formula & symmetry & case & theory & cleavage energy [J m⁻²] \\
\hline
monoclinic W₂MoS₆ & Cm, no. 8 & isolated sheet, 2-layer-thick film & PBE+D3(BJ) & 0.57 \\
rhombohedral Cr₂F₃Cl₃ & R3, no. 146 & isolated sheet, 1-layer-thick film & rev-vdW-DF2 & 0.20 \\
hexagonal GaS & P-6m2, no. 187 & isolated sheet, 4-layer-thick film & PBE+D3(BJ) & 0.29 \\
rhombohedral BiSbTe₃ & R3m, no. 160 & isolated sheet, 1-layer-thick film & PET-OMAD-S+D3(BJ) (machine-learned potential) & 0.75 \\
monoclinic Hf₂TiS₆ & C2/m, no. 12 & isolated sheet, 2-layer-thick film & DFT (LDA) & 0.28 \\
H4MgCdO4 & C2/m & sheet, 1 layer & PBE+D3(BJ) & 0.56 \\
rhombohedral In₂TeSe & R3m, no. 160 & isolated sheet, 1-layer-thick film & PET-OMat-S+D3(BJ) (machine-learned potential) & 0.31 \\
ZrSnSe4 & P2/m & sheet, 1 layer & PBE+D3(BJ) & 0.40 \\